## Ru3Ir2Co5 (P3m1)
PET-OMat-S (machine-learned potential) results
remark: without LO-TO splitting
highest zone-center phonon: 276 cm⁻¹

## Pt3Ni2Al (Cmmm, No. 65)
EAM (force field) results
remark: without LO-TO splitting
highest zone-center phonon: 291 cm⁻¹

## HfVB2 (Amm2, No. 38)
PET-OMAD-S (machine-learned potential) results
remark: without LO-TO splitting
highest zone-center phonon: 735 cm⁻¹

## Ti (P6/mmm, No. 191), uniaxial [1-100] strain of -2.4%
r²SCAN results
remark: without LO-TO splitting
highest zone-center phonon: 237 cm⁻¹

## Mg3Sc4Rh (P4/mmm)
SevenNet-l3i5 (machine-learned potential) results
remark: without LO-TO splitting
highest zone-center phonon: 228 cm⁻¹

## Ca2PdSe (R-3m, No. 166)
MACE-MPA-0 (machine-learned potential) results
remark: without LO-TO splitting
highest zone-center phonon: 217 cm⁻¹

## BaMg2As2O8 (R-3), at 4.5 GPa
r²SCAN+D4 results
remark: without LO-TO splitting
highest zone-center phonon: 925 cm⁻¹

## Na2BiSbO4 (C2)
r²SCAN results
remark: without LO-TO splitting
highest zone-center phonon: 600 cm⁻¹